Simulation summary

ordered Mg0.75Cd0.25O [Pmmm, No. 47]
functional: DFT-PBEsol
lowest optical phonon at the zone centre (negative if imaginary): 115.2 cm⁻¹
mean linear thermal expansion coefficient at 300 K: 12.15 10⁻⁶/K
mean Grüneisen parameter at 300 K: 1.770
heat capacity at constant pressure at 300 K: 40.92 J/(mol K)
entropy at 298.15 K: 37.40 J/(mol K)

Sb1 Sc1 Se3 [P21/m, No. 11]
functional: DFT-r2SCAN
lowest optical phonon at the zone centre (negative if imaginary): 43.03 cm⁻¹
mean linear thermal expansion coefficient at 300 K: 5.259 10⁻⁶/K
mean Grüneisen parameter at 300 K: 0.160
heat capacity at constant pressure at 300 K: 119.55 J/(mol K)
entropy at 298.15 K: 197.75 J/(mol K)

Al2 Ga1 N4 Y1 [Cm, No. 8]
functional: PET-OMAD-S (machine-learned potential)
lowest optical phonon at the zone centre (negative if imaginary): 118.3 cm⁻¹
mean linear thermal expansion coefficient at 300 K: 3.363 10⁻⁶/K
mean Grüneisen parameter at 300 K: 0.653
heat capacity at constant pressure at 300 K: 142.40 J/(mol K)
entropy at 298.15 K: 129.20 J/(mol K)

Ga2 Li1 Pt1 [Fm-3m, No. 225]
functional: PET-OMAD-S (machine-learned potential)
lowest optical phonon at the zone centre (negative if imaginary): 137.7 cm⁻¹
mean linear thermal expansion coefficient at 300 K: 15.90 10⁻⁶/K
mean Grüneisen parameter at 300 K: 1.950
heat capacity at constant pressure at 300 K: 94.76 J/(mol K)
entropy at 298.15 K: 136.80 J/(mol K)

Ge1 O4 Ti1 [Cmmm, No. 65]
functional: PET-OMAD-S (machine-learned potential)
lowest optical phonon at the zone centre (negative if imaginary): 110.2 cm⁻¹
mean linear thermal expansion coefficient at 300 K: 6.515 10⁻⁶/K
mean Grüneisen parameter at 300 K: 1.377
heat capacity at constant pressure at 300 K: 110.22 J/(mol K)
entropy at 298.15 K: 94.98 J/(mol K)

Al2 Ga1 In2 P5 [I-4m2, No. 119]
functional: DFT-PBEsol
lowest optical phonon at the zone centre (negative if imaginary): 59.74 cm⁻¹
mean electronic relative permittivity: 9.881
mean linear thermal expansion coefficient at 300 K: 3.333 10⁻⁶/K
mean Grüneisen parameter at 300 K: 0.479
heat capacity at constant pressure at 300 K: 217.5 J/(mol K)
entropy at 298.15 K: 274.5 J/(mol K)

ordered In0.4Al0.6P [I-4m2, No. 119]
functional: DFT-r2SCAN
lowest optical phonon at the zone centre (negative if imaginary): 61.99 cm⁻¹
mean linear thermal expansion coefficient at 300 K: 3.335 10⁻⁶/K
mean Grüneisen parameter at 300 K: 0.518
heat capacity at constant pressure at 300 K: 42.76 J/(mol K)
entropy at 298.15 K: 50.82 J/(mol K)

B3 Bi1 P2 [P3m1, No. 156]
functional: PET-OMAD-S (machine-learned potential)
lowest optical phonon at the zone centre (negative if imaginary): 52.25 cm⁻¹
mean linear thermal expansion coefficient at 300 K: 3.454 10⁻⁶/K
mean Grüneisen parameter at 300 K: 0.673
heat capacity at constant pressure at 300 K: 102.06 J/(mol K)
entropy at 298.15 K: 103.08 J/(mol K)

discandium carbide (Sc2C) [Fd-3m, No. 227]
functional: DFT-r2SCAN
lowest optical phonon at the zone centre (negative if imaginary): 182.0 cm⁻¹
mean linear thermal expansion coefficient at 300 K: 7.093 10⁻⁶/K
mean Grüneisen parameter at 300 K: 0.962
heat capacity at constant pressure at 300 K: 63.57 J/(mol K)
entropy at 298.15 K: 62.22 J/(mol K)

RbSrMg4 [F-43m]
functional: PET-OMAD-S (machine-learned potential)
lowest optical phonon at the zone centre (negative if imaginary): 95.38 cm⁻¹
mean linear thermal expansion coefficient at 300 K: 23.92 10⁻⁶/K
mean Grüneisen parameter at 300 K: 1.122
heat capacity at constant pressure at 300 K: 149.04 J/(mol K)
entropy at 298.15 K: 249.42 J/(mol K)

Ti3NbN4 [Pm-3m]
functional: DFT-r2SCAN
lowest optical phonon at the zone centre (negative if imaginary): 188.2 cm⁻¹
mean linear thermal expansion coefficient at 300 K: 7.284 10⁻⁶/K
mean Grüneisen parameter at 300 K: 2.041
heat capacity at constant pressure at 300 K: 156.00 J/(mol K)
entropy at 298.15 K: 145.84 J/(mol K)

ScZrRu2 [Fm-3m]
functional: DFT-PBEsol
lowest optical phonon at the zone centre (negative if imaginary): 181.4 cm⁻¹
mean linear thermal expansion coefficient at 300 K: 7.273 10⁻⁶/K
mean Grüneisen parameter at 300 K: 1.665
heat capacity at constant pressure at 300 K: 95.40 J/(mol K)
entropy at 298.15 K: 121.32 J/(mol K)

Mg2CuGaTe4 [I-42m]
functional: PET-OMAD-S (machine-learned potential)
lowest optical phonon at the zone centre (negative if imaginary): 49.26 cm⁻¹
mean linear thermal expansion coefficient at 300 K: 7.225 10⁻⁶/K
mean Grüneisen parameter at 300 K: 0.702
heat capacity at constant pressure at 300 K: 190.72 J/(mol K)
entropy at 298.15 K: 322.40 J/(mol K)

yttrium orthovanadate (YVO4) [P4/nbm, No. 125]
functional: DFT-r2SCAN
lowest optical phonon at the zone centre (negative if imaginary): 144.7 cm⁻¹
mean linear thermal expansion coefficient at 300 K: 6.904 10⁻⁶/K
mean Grüneisen parameter at 300 K: 1.195
heat capacity at constant pressure at 300 K: 111.36 J/(mol K)
entropy at 298.15 K: 106.20 J/(mol K)
experiment: YVO4 (I41/amd): linear thermal expansion coefficient = 7.3 10⁻⁶/K; YVO4 (zircon, I41/amd): heat capacity = 115 J/(mol K) (298 K)

Mo1 Si6 Ta2 [C222, No. 21]
functional: DFT-PBEsol
lowest optical phonon at the zone centre (negative if imaginary): 127.1 cm⁻¹
mean linear thermal expansion coefficient at 300 K: 6.943 10⁻⁶/K
mean Grüneisen parameter at 300 K: 1.631
heat capacity at constant pressure at 300 K: 197.73 J/(mol K)
entropy at 298.15 K: 202.05 J/(mol K)

Al1 C1 Ti3 [Pm-3m, No. 221]
functional: DFT-PBEsol
lowest optical phonon at the zone centre (negative if imaginary): 226.3 cm⁻¹
mean linear thermal expansion coefficient at 300 K: 6.143 10⁻⁶/K
mean Grüneisen parameter at 300 K: 1.243
heat capacity at constant pressure at 300 K: 103.90 J/(mol K)
entropy at 298.15 K: 107.90 J/(mol K)

Ba2 O6 Rh1 V1 [Fm-3m, No. 225]
functional: PET-OMAD-S (machine-learned potential)
lowest optical phonon at the zone centre (negative if imaginary): 132.9 cm⁻¹
mean linear thermal expansion coefficient at 300 K: 11.50 10⁻⁶/K
mean Grüneisen parameter at 300 K: 2.197
heat capacity at constant pressure at 300 K: 208.2 J/(mol K)
entropy at 298.15 K: 215.1 J/(mol K)

B1 P1 Si2 [I-42d, No. 122]
functional: DFT-PBEsol
lowest optical phonon at the zone centre (negative if imaginary): 195.6 cm⁻¹
mean linear thermal expansion coefficient at 300 K: 3.042 10⁻⁶/K
mean Grüneisen parameter at 300 K: 0.579
heat capacity at constant pressure at 300 K: 70.92 J/(mol K)
entropy at 298.15 K: 59.92 J/(mol K)

ZrOSe [P4/nmm]
functional: DFT-r2SCAN
lowest optical phonon at the zone centre (negative if imaginary): 147.8 cm⁻¹
mean linear thermal expansion coefficient at 300 K: 9.888 10⁻⁶/K
thermal expansion coefficient across the c axis at 300 K: 6.646 10⁻⁶/K
thermal expansion coefficient along the c axis at 300 K: 16.37 10⁻⁶/K
mean Grüneisen parameter at 300 K: 1.849
heat capacity at constant pressure at 300 K: 65.07 J/(mol K)

Al2PAs [P21/m]
functional: DFT-r2SCAN
lowest optical phonon at the zone centre (negative if imaginary): 69.90 cm⁻¹
mean linear thermal expansion coefficient at 300 K: 4.289 10⁻⁶/K
mean Grüneisen parameter at 300 K: 0.603
heat capacity at constant pressure at 300 K: 86.00 J/(mol K)
entropy at 298.15 K: 95.80 J/(mol K)

InAlO2 [P63/mmc]
functional: DFT-r2SCAN
lowest optical phonon at the zone centre (negative if imaginary): 49.48 cm⁻¹
mean linear thermal expansion coefficient at 300 K: 7.607 10⁻⁶/K
thermal expansion coefficient across the c axis at 300 K: 7.443 10⁻⁶/K
thermal expansion coefficient along the c axis at 300 K: 7.936 10⁻⁶/K
mean Grüneisen parameter at 300 K: 1.462
heat capacity at constant pressure at 300 K: 74.96 J/(mol K)

Cu1 Mo1 Pt1 W1 [Pmmm, No. 47]
functional: DFT-PBEsol
lowest optical phonon at the zone centre (negative if imaginary): 99.69 cm⁻¹
mean linear thermal expansion coefficient at 300 K: 8.112 10⁻⁶/K
mean Grüneisen parameter at 300 K: 2.346
heat capacity at constant pressure at 300 K: 98.92 J/(mol K)
entropy at 298.15 K: 142.44 J/(mol K)

WNi2 [Immm]
functional: DFT-r2SCAN
lowest optical phonon at the zone centre (negative if imaginary): 141.0 cm⁻¹
mean linear thermal expansion coefficient at 300 K: 7.554 10⁻⁶/K
mean Grüneisen parameter at 300 K: 1.922
heat capacity at constant pressure at 300 K: 71.79 J/(mol K)
entropy at 298.15 K: 90.69 J/(mol K)

Ga1 Ir3 [I4/mcm, No. 140]
functional: DFT-r2SCAN
lowest optical phonon at the zone centre (negative if imaginary): 72.60 cm⁻¹
mean linear thermal expansion coefficient at 300 K: 7.724 10⁻⁶/K
mean Grüneisen parameter at 300 K: 2.465
heat capacity at constant pressure at 300 K: 99.08 J/(mol K)
entropy at 298.15 K: 147.64 J/(mol K)

Ag1 Sc1 Te2 [P-421m, No. 113]
functional: DFT-PBEsol
lowest optical phonon at the zone centre (negative if imaginary): 45.86 cm⁻¹
mean linear thermal expansion coefficient at 300 K: 14.93 10⁻⁶/K
thermal expansion coefficient across the c axis at 300 K: 32.51 10⁻⁶/K
thermal expansion coefficient along the c axis at 300 K: -20.23 10⁻⁶/K
mean Grüneisen parameter at 300 K: 1.533
heat capacity at constant pressure at 300 K: 98.64 J/(mol K)

C1 Si7 [Pmm2, No. 25]
functional: DFT-r2SCAN
lowest optical phonon at the zone centre (negative if imaginary): 139.4 cm⁻¹
mean linear thermal expansion coefficient at 300 K: 3.288 10⁻⁶/K
mean Grüneisen parameter at 300 K: 0.603
heat capacity at constant pressure at 300 K: 150.32 J/(mol K)
entropy at 298.15 K: 132.56 J/(mol K)

Ge3SiO8 [Pmmm]
functional: DFT-PBEsol
lowest optical phonon at the zone centre (negative if imaginary): 141.3 cm⁻¹
mean linear thermal expansion coefficient at 300 K: 5.160 10⁻⁶/K
mean Grüneisen parameter at 300 K: 1.210
heat capacity at constant pressure at 300 K: 200.6 J/(mol K)
entropy at 298.15 K: 154.7 J/(mol K)

Sr3Se2Te [P-3m1]
functional: PET-OMAD-S (machine-learned potential)
lowest optical phonon at the zone centre (negative if imaginary): 70.67 cm⁻¹
mean linear thermal expansion coefficient at 300 K: 19.02 10⁻⁶/K
thermal expansion coefficient across the c axis at 300 K: 18.64 10⁻⁶/K
thermal expansion coefficient along the c axis at 300 K: 19.79 10⁻⁶/K
mean Grüneisen parameter at 300 K: 1.804
heat capacity at constant pressure at 300 K: 150.54 J/(mol K)

ordered Mg0.4Cd0.6Te [I-4m2, No. 119]
functional: DFT-PBEsol
lowest optical phonon at the zone centre (negative if imaginary): 27.92 cm⁻¹
mean Grüneisen parameter at 300 K: 0.347
heat capacity at constant pressure at 300 K: 48.04 J/(mol K)
entropy at 298.15 K: 89.68 J/(mol K)

defect chalcopyrite CdAl2S4 [I-4]
functional: DFT-PBEsol
lowest optical phonon at the zone centre (negative if imaginary): 86.80 cm⁻¹
mean linear thermal expansion coefficient at 300 K: 6.981 10⁻⁶/K
mean Grüneisen parameter at 300 K: 0.529
heat capacity at constant pressure at 300 K: 151.41 J/(mol K)
entropy at 298.15 K: 190.47 J/(mol K)

Hg1 Zr3 [Pm-3n, No. 223]
functional: PET-OMAD-S (machine-learned potential)
lowest optical phonon at the zone centre (negative if imaginary): 80.05 cm⁻¹
mean linear thermal expansion coefficient at 300 K: 9.627 10⁻⁶/K
mean Grüneisen parameter at 300 K: 1.647
heat capacity at constant pressure at 300 K: 98.08 J/(mol K)
entropy at 298.15 K: 158.68 J/(mol K)

TiNiCuAl [F-43m]
functional: PET-OMAD-S (machine-learned potential)
lowest optical phonon at the zone centre (negative if imaginary): 123.4 cm⁻¹
mean linear thermal expansion coefficient at 300 K: 12.98 10⁻⁶/K
mean Grüneisen parameter at 300 K: 1.950
heat capacity at constant pressure at 300 K: 93.68 J/(mol K)
entropy at 298.15 K: 120.32 J/(mol K)